DFT results

| Formula | Symmetry | System | Theory | Remark | Lowest zone-centre optic mode frequency (negative when imaginary) [cm^-1] |
|---|---|---|---|---|---|
| Au3Ag2In | P-6m2 | +2.25% shear, axes [11-20] and [0001] | r2SCAN meta-GGA | - | 28.55 |
| HgAlTlSnBr4 | Cm | - | HSE06 hybrid DFT | - | -32.34 |
| NaCuC2 | P4/mmm | +1% uniaxial strain parallel to [100] | r2SCAN meta-GGA | - | 98.38 |
| Na2V2Br5Cl | Amm2 | - | r2SCAN meta-GGA | not the ground state | -63.26 |
| 1T-VTe2 | P-3m1 | -1.5% biaxial strain in the (0001) plane | rVV10 | - | 98.03 |
| Na2Li2SrP2 | R-3m | - | GGA-PBEsol | - | 105.3 |
| Ba3BeN2O | P4/mmm | - | r2SCAN meta-GGA | - | 37.19 |
| RuAl2 | Fddd | under biaxial strain of -3% in the (001) plane | r2SCAN meta-GGA | - | 135.8 |
| Zr3C2 | P-3m1 | - | GGA-PBEsol | - | 124.6 |
| YMgNS | R-3m | - | r2SCAN+D3(BJ) | - | 56.17 |
| Sc2InYN4 | C2/m | - | PET-OMat-S (machine-learned potential) | - | 113.1 |
| NbMoSi4C6 | P3m1 | - | MACE-MPA-0 (machine-learned potential) | - | 71.88 |